1. Ba2O6RbRe [P21/c]: DFT-r2SCAN mn* at 8° to the bc-plane normal 1.1 mₑ, electron m* (∥ b) 1.3 mₑ, effective electron mass at 8° to the c direction 2.4 mₑ